CsScO₂ (space group P6₃/mmc) was studied in r²SCAN, where its shear modulus G equals 54 GPa and its modulus of elasticity equals 139 GPa.

Ti2ReB2 (space group P4/mbm) was studied in PBEsol, where its shear modulus G equals 203.7 GPa and its modulus of elasticity equals 488 GPa.

Within r²SCAN, Ca4Al6CrO16 (space group I-4) is found to have a shear modulus G of 32.6 GPa, a modulus of elasticity of 86.0 GPa, a ν of 0.32, a density of 2.62 g cm⁻³, a bulk modulus (K) of 78.4 GPa and a universal elastic anisotropy (AU) of 0.35.

Within r²SCAN, YNi₂Cu₄ (space group I4/mmm) is found to have a shear modulus G of 50.7 GPa, a modulus of elasticity of 136 GPa, a ν of 0.34, a density of 8.21 g cm⁻³, a bulk modulus (K) of 143 GPa and a universal elastic anisotropy (AU) of 0.89.